vdW-DF3-opt1 gives Zr2Ru [I4/mmm] a unit-cell volume of 111.5 Å³, a number of formula units Z of 2 and a volume per atom of 18.58 Å³. r2SCAN+rVV10 gives YZrTaO6 [P4_2nm, tetragonal] a volume of the unit cell of 233.3 Å³, a number of atoms in the cell of 18 and a volume per atom of 12.96 Å³. vdW-DF2 gives MnBr2 [P-3m1, trigonal] a unit-cell volume of 87.48 Å³, a number of formula units Z of 1 and a volume per atom of 29.16 Å³. SOGGA gives HgCdSeTe [P3m1, trigonal] a unit cell volume of 249.0 Å³ and a number of atoms in the cell of 8. HSE06 hybrid DFT predicts that In3AlGaP2As3 [Pm, monoclinic] has a conventional cell volume of 501.3 Å³ and a number of formula units Z of 2. HSEsol gives CaAgO2 [C2/m, monoclinic] a conventional cell volume of 209.0 Å³, a number of formula units Z of 4 and a volume per atom of 13.06 Å³. r2SCAN+rVV10 gives CsKH2 [P63/mmc] a unit-cell volume of 207.7 Å³ and a number of formula units Z of 2. r2SCAN meta-GGA predicts that La3Pt8Bi [R3m, rhombohedral] has a cell volume (hexagonal axes) of 721.1 Å³ and a number of formula units Z of 3. DFT (PBE) gives LaScAl [P63/mmc] a volume of the unit cell (Z = 2) of 155.4 Å³ and a volume per atom of 25.90 Å³. DFT (PBEsol) gives CsSrAs [P4/nmm, tetragonal] a volume of the conventional unit cell of 238.7 Å³ and a number of formula units Z of 2. DFT-LDA predicts that Zr3Co4Si4 [I4/mmm, tetragonal] has a unit cell volume (Z = 2) of 299.9 Å³. DFT (PBEsol) predicts that Ag2HgI4 [I-42m, tetragonal] has a unit-cell volume (Z = 2) of 505.1 Å³. PET-OMat-S (machine-learned potential) predicts that CdHgS2 [P-4m2] has a volume of the conventional unit cell of 106.2 Å³, a number of formula units Z of 1 and a volume per atom of 26.55 Å³. DFT (PBEsol) gives RuCo2GeSi2 [P4mm, tetragonal] a cell volume (6 atoms) of 69.42 Å³ and a volume per atom of 11.57 Å³. r2SCAN+rVV10 predicts that TlIn2GaTe4 [I222, orthorhombic] has a unit cell volume (Z = 2) of 502.2 Å³. DFT (PBE) gives anticotunnite Li2S a volume of the conventional unit cell (Z = 4) of 173.8 Å³.